| Crystal | Symmetry | Case | Functional | Remark | Result | measured |
|---|---|---|---|---|---|---|
| SrAcNiO4 | I4mm | - | r2SCAN+U | - | energy above the convex hull 0.0 meV atom⁻¹; total density of states (TDOS) at EF 0.13 per eV per atom; Sommerfeld constant without mass enhancement 2.10 mJ/(mol K²); crystal density 7.62 g/cc; ΔEf with SOC -2.642 eV per atom | - |
| TaRu2 | #65 | - | r2SCAN | - | energy above the convex hull 90 meV atom⁻¹; cohesive energy of the solid 7.12 eV per atom; total density of states (TDOS) at EF 0.95 per eV per atom; Sommerfeld constant without mass enhancement 6.69 mJ/(mol K²); crystal density 14.18 g/cc; ΔEf with SOC -0.271 eV per atom | - |
| Rb5Tl9 | #189 | - | r2SCAN | - | energy above the convex hull 0.0 meV atom⁻¹; cohesive energy of the solid 1.78 eV per atom; total density of states (TDOS) at EF 0.44 per eV per atom; Sommerfeld constant without mass enhancement 14.4 mJ/(mol K²); crystal density 6.73 g/cc; ΔEf with SOC -0.209 eV per atom | - |
| MgGeN2 | #122 | - | r2SCAN | - | direction-averaged CLTE at 300 K 3.839 ppm/K; average Grüneisen parameter at 300 K 0.765; Cp at 300 K 68.24 J/(mol K); S at 298.15 K 56.36 J/(mol K) | - |
| TbNi2P2 | I4/mmm | (100) surface, 3.8 Å film | PBEsol+DMFT | - | electronic specific-heat coefficient γ 6.040 mJ/(mol K²) | - |
| CoNi7Si8 | P-1 | - | r2SCAN | - | phonon entropy Sph(50 K) 13 J/(mol K); phonon entropy Sph(100 K) 74 J/(mol K); phonon entropy Sph(200 K) 229 J/(mol K); phonon entropy Sph(298 K) 357 J/(mol K); phonon entropy Sph(600 K) 614 J/(mol K); phonon entropy Sph(1000 K) 813 J/(mol K) | - |
| Zr4RuAlC2 | P-6m2 | - | PBEsol+DMFT | - | electronic specific-heat coefficient γ 13.784 mJ/(mol K²) | - |
| Pd4Au4Bi | #139 | - | r2SCAN | - | energy above the convex hull 40 meV atom⁻¹; cohesive energy of the solid 3.72 eV per atom; total density of states (TDOS) at EF 0.34 per eV per atom; Sommerfeld constant without mass enhancement 7.11 mJ/(mol K²); crystal density 15.3 g/cc; ΔEf with SOC -0.096 eV per atom | - |
| ZrV4W | #216 | - | PBEsol+DMFT | - | electronic specific-heat coefficient γ 30.876 mJ/(mol K²) | - |
| BaCaLa2Ni | P4/mmm | - | r2SCAN | - | energy above the convex hull 90 meV atom⁻¹; cohesive energy of the solid 3.36 eV per atom; total density of states (TDOS) at EF 0.81 per eV per atom; Sommerfeld constant without mass enhancement 9.60 mJ/(mol K²); crystal density 4.55 g/cc | - |
| TaPd | P4/nmm | (110) surface, 9.3 Å film | PBEsol+DMFT | - | electronic specific-heat coefficient γ 3.626 mJ/(mol K²) | - |
| a-B0.5Si0.5O1.065N0.457 | - | - | r2SCAN+rVV10 | a learned potential made the glass; the cells have voids | S_vib(300 K) 1.41 k_B per atom; E_ZPE 120 meV atom⁻¹ | - |
| CaCo4Sn4Ge2 | #121 | - | r2SCAN | - | energy above the convex hull 66 meV atom⁻¹; cohesive energy of the solid 3.92 eV per atom; total density of states (TDOS) at EF 0.43 per eV per atom; Sommerfeld constant without mass enhancement 11.1 mJ/(mol K²); crystal density 7.77 g/cc; ΔEf with SOC -0.121 eV per atom | - |
| Al2O3 | Pbcn | - | r2SCAN | - | heat capacity at constant volume (50 K) 1.5 J/(mol K); heat capacity at constant volume (100 K) 13.5 J/(mol K); heat capacity at constant volume (200 K) 52.5 J/(mol K); heat capacity at constant volume (298 K) 79.5 J/(mol K); heat capacity at constant volume (600 K) 110.0 J/(mol K); heat capacity at constant volume (1000 K) 119.0 J/(mol K) | Al2O3 (α, R-3c): heat capacity = 79.04 J/(mol K) |
| CuZnSb2 | #164 | - | r2SCAN | - | energy above the convex hull 139 meV atom⁻¹; cohesive energy of the solid 2.55 eV per atom; total density of states (TDOS) at EF 0.44 per eV per atom; Sommerfeld constant without mass enhancement 4.16 mJ/(mol K²); crystal density 7.46 g/cc; ΔEf with SOC 0.067 eV per atom | - |
| soluble anhydrite (CaSO4) | #180 | - | r2SCAN | - | phonon entropy Sph(50 K) 7.8 J/(mol K); phonon entropy Sph(100 K) 30.0 J/(mol K); phonon entropy Sph(200 K) 73.8 J/(mol K); phonon entropy Sph(298 K) 109.2 J/(mol K); phonon entropy Sph(600 K) 189.0 J/(mol K); phonon entropy Sph(1000 K) 258.0 J/(mol K) | standard entropy = 108.4 J/(mol K) (soluble β, 298.15 K) |